Computed values

Within r²SCAN+rVV10, cadmium selenide (CdSe) in #205 is found to have a net magnetic moment of 0.0 μB/atom.
Within DFT-r2SCAN, Ti3Zn2N (titanium zinc nitride) in #213 is found to have a net magnetic moment of 0.4 μB/atom.
Within DFT-r2SCAN, niobium diarsenide (NbAs2) in #12 is found to have a net magnetic moment of 0.0 μB/atom.
IrPdO4 (iridium palladium oxide) in #65 was studied in DFT (LDA), where its net magnetic moment equals 0.0 μB/atom.
Within PBEsol+SOC, intermetallic Co4PdCu in #174 is found to have a net magnetic moment of 1.2 μB/atom.
Sr2Ag2IrO6 in C2/m was studied in DFT-r2SCAN, where its net magnetic moment equals 0.0 μB/atom.
Within r²SCANh, ordered Hg0.25Zn0.75SiAs2 in #81 is found to have a net magnetic moment of 0.0 μB/atom.
intermetallic La7Co2Sn3 in #65 was studied in DFT-r2SCAN, where its net magnetic moment equals 0.0 μB/atom.
Sc2HfN2 in R-3m was studied in DFT-r2SCAN, where its net magnetic moment equals 0.0 μB/atom.
Within r²SCAN+rVV10, Ba3GdInS6 (barium gadolinium indium sulfide) in #167 is found to have a net magnetic moment of 0.6 μB/atom.
Au2CrO2 in P-3m1 (+0.5% biaxial strain in the (0001) plane) was studied in DFT-HSE06 (remark: doubtful: the k-mesh, or the interpolation on it, may be too coarse), where its net magnetic moment equals 0.6 μB/atom.
intermetallic ScPt4Sn5 in #187 was studied in DFT-PBEsol, where its net magnetic moment equals 0.0 μB/atom.